Calculated properties

According to HSE06, As2Ge3Zn (I-4m2, no. 119) has a magnetic moment per formula unit of 0.00 μB.
According to HSE03, TbH2O2Cl (P21/m) (remark: not the ground state) has a magnetic moment per formula unit of 6.0 μB.
According to HSE06, CuAs2O4 (P42/mbc) has a magnetic moment per formula unit of 1.00 μB.
At the r²SCAN level, Al2AsBiO6 (R3, no. 146) shows a magnetic moment per formula unit of 0.00 μB.
At the r²SCAN level, C2TaV2 (P63/mmc, no. 194) shows a magnetic moment per formula unit of 0.00 μB.
According to r2SCAN+rVV10, AlIn7Sb8 (F-43m, no. 216) has a magnetic moment per formula unit of 0.00 μB.
According to r²SCAN, Cl2Ge2O3 (P321, no. 150) has a magnetic moment per formula unit of 0.00 μB.
At the r²SCAN level, MgVSiO4 (Cmcm) shows a magnetic moment per formula unit of 0.00 μB.
At the r²SCAN level, La2Ti4O11 (P63) shows a magnetic moment per formula unit of 0.00 μB.
According to r2SCAN+U, CuSO4 (copper(II) sulfate) (P-1, no. 2) has a magnetic moment per formula unit of 0.00 μB.
At the r²SCAN level, CoMnS2 (Pmn21, no. 31) shows a magnetic moment per formula unit of 0.00 μB.
At the HSE06 level, Ga4Ge3O12 (C2/m, no. 12) shows a magnetic moment per formula unit of 0.00 μB.
According to v2-sregTM, LaMnO3 (R-3c) has a magnetic moment per formula unit of 4.0 μB.
At the r2SCANh level, Mg8HgCd3Zn4S16 (I-4m2) shows a magnetic moment per formula unit of 0.00 μB.
According to r2SCAN+rVV10, Ba4HgI2Pt (P2/m, no. 10) has a magnetic moment per formula unit of 0.00 μB.
At the mBEEF level, NiCo6Al (P4/mmm) (remark: another spin order may be lower) shows a magnetic moment per formula unit of 10.79 μB.